First-principles data

formula, symmetry, method, result
LiSH, Ama2, DFT-r2SCAN, conventional cell volume 188.6 Å³; number of formula units Z 4; volume per atom 15.72 Å³
Hf2NP, "R-3m, no. 166", PET-OMat-S (machine-learned potential), "conventional cell volume (hexagonal axes, Z = 3) 176.2 Å³"
Bi2Ca4SrO2, "Pmm2, no. 25", r2SCAN0, conventional cell volume (Z = 1) 225.3 Å³
In3Hg2Li3S8, "P-4, no. 81", DFT-HSE06, conventional cell volume 377.5 Å³; number of atoms in the cell 16; volume per atom 23.59 Å³
Pt6MoAl, "P4/mmm, no. 123", PET-OMAD-S (machine-learned potential), conventional cell volume (Z = 1) 118.1 Å³; volume per atom 14.76 Å³
NiAs-type MgS, -, DFT-r2SCAN, conventional cell volume 70.76 Å³; number of formula units Z 2; volume per atom 17.69 Å³
CdPb3TeS3, "Pmmm, no. 47", SevenNet-l3i5 (machine-learned potential), conventional cell volume 221.3 Å³; number of formula units Z 1
NaAlPb2O6, R3, DFT-PBEsol, conventional cell volume (hexagonal axes) 368.4 Å³; number of atoms in the cell 30; volume per atom 12.28 Å³
WTa2C3, "I4/mmm, no. 139", PET-OMat-S (machine-learned potential), conventional cell volume 131.7 Å³; number of formula units Z 2
CuBeAs, "R-3m, no. 166", DFT-PBEsol, conventional cell volume (hexagonal axes) 249.2 Å³; number of formula units Z 6
As3POS5, "Cm, no. 8", DFT-r2SCAN, conventional cell volume (20 atoms) 547.0 Å³; volume per atom 27.35 Å³
NiPbF6, "R-3, no. 148", r2SCAN+U, "conventional cell volume (hexagonal axes, 24 atoms) 322.1 Å³"